Within PET-OMat-S (machine-learned potential), CdHgTe2 (R3m) is found to have a cell volume (hexagonal axes) of 440.4 Å³ and a number of formula units Z of 3.
Within PBEsol, Ba2SrLa4O9 (R3) is found to have a cell volume (hexagonal axes, 48 atoms) of 902.7 Å³.
Within r2SCAN+rVV10, LiSrBr3 (C2/c) is found to have a cell volume (Z = 8) of 1196 Å³ and a volume per atom of 29.89 Å³.
ZrRuCoGe (P4_2/mmc) was studied in MACE-MPA-0 (machine-learned potential), where its cell volume (8 atoms) equals 117.7 Å³.
AgCo2F6 (P1) was studied in r2SCAN+U, where its cell volume (Z = 1) equals 117.3 Å³.
ilmenite-type lithium metaarsenate was studied in optB86b-vdW, where its cell volume (hexagonal axes) equals 289.5 Å³ and its number of formula units Z equals 6.
Within r2SCAN+U, CeTa2VO8 (C2/m) is found to have a cell volume (24 atoms) of 307.0 Å³.
Within r2SCAN+rVV10, AcCuTe2 (P2_1/c) is found to have a cell volume (16 atoms) of 476.8 Å³.
Within r2SCAN+U, FePdF6 (P-1) is found to have a cell volume of 204.0 Å³, a number of formula units Z of 2 and a volume per atom of 12.75 Å³.
Li2SiTe3 (Imm2) was studied in PET-OMAD-S+D3(BJ) (machine-learned potential), where its cell volume equals 323.7 Å³ and its number of formula units Z equals 2.
Within r2SCAN, LaTiVN4 (Pna2_1) is found to have a cell volume of 405.4 Å³ and a number of atoms in the cell of 28.
ZrFeC2 (P4/nmm) was studied in r2SCAN, where its cell volume equals 81.15 Å³ and its number of formula units Z equals 2.